DFT results

r²SCAN gives PrRhSn [P-62m] (remark: 4f levels left out) an energy above the hull (EAH) of 0.0 meV atom⁻¹, a total density of states (TDOS) at E_F of 0.79 per eV per atom, a Sommerfeld constant without mass enhancement of 5.55 mJ/(mol K²), a D_calc of 8.89 g/cm³ and a formation energy with SOC of -0.886 eV atom⁻¹.
r²SCAN gives La₂Pt₃Zn₄In [No. 115] an energy above the hull (EAH) of 64 meV atom⁻¹, a crystal binding energy relative to isolated atoms of 4.10 eV atom⁻¹, a total density of states (TDOS) at E_F of 0.55 per eV per atom, a Sommerfeld constant without mass enhancement of 13.1 mJ/(mol K²), a D_calc of 10.32 g/cm³ and a formation energy with SOC of -0.768 eV atom⁻¹.
r²SCAN gives SrLa₄Co₂ [No. 2] an energy above the hull (EAH) of 102 meV atom⁻¹, a crystal binding energy relative to isolated atoms of 3.80 eV atom⁻¹, a total density of states (TDOS) at E_F of 0.68 per eV per atom, a Sommerfeld constant without mass enhancement of 11.27 mJ/(mol K²) and a D_calc of 5.25 g/cm³.
r²SCAN gives Mg₅Ag₆Ga [No. 71] an energy above the hull (EAH) of 3 meV atom⁻¹, a crystal binding energy relative to isolated atoms of 2.56 eV atom⁻¹, a total density of states (TDOS) at E_F of 0.26 per eV per atom, a Sommerfeld constant without mass enhancement of 7.3 mJ/(mol K²) and a D_calc of 6.56 g/cm³.
r²SCAN gives Ag₃AuIn [No. 62] an energy above the hull (EAH) of 44 meV atom⁻¹, a crystal binding energy relative to isolated atoms of 2.96 eV atom⁻¹, a total density of states (TDOS) at E_F of 0.32 per eV per atom, a Sommerfeld constant without mass enhancement of 3.75 mJ/(mol K²), a D_calc of 11.54 g/cm³ and a formation energy with SOC of -0.075 eV atom⁻¹.
r²SCAN gives La8FeAg2 [C2/m] an energy above the hull (EAH) of 68 meV atom⁻¹, a crystal binding energy relative to isolated atoms of 3.84 eV atom⁻¹, a total density of states (TDOS) at E_F of 0.96 per eV per atom, a Sommerfeld constant without mass enhancement of 24.8 mJ/(mol K²) and a D_calc of 6.69 g/cm³.
r²SCAN predicts that Ti₅Zn₄Ga [No. 123] has an energy above the hull (EAH) of 20 meV atom⁻¹, a crystal binding energy relative to isolated atoms of 3.53 eV atom⁻¹, a total density of states (TDOS) at E_F of 0.46 per eV per atom, a Sommerfeld constant without mass enhancement of 10.8 mJ/(mol K²) and a D_calc of 6.15 g/cm³.
r²SCAN gives YFeAl2 [Cmcm] an energy above the hull (EAH) of 105 meV atom⁻¹, a crystal binding energy relative to isolated atoms of 4.32 eV atom⁻¹, a total density of states (TDOS) at E_F of 0.55 per eV per atom, a Sommerfeld constant without mass enhancement of 5.20 mJ/(mol K²) and a D_calc of 4.47 g/cm³.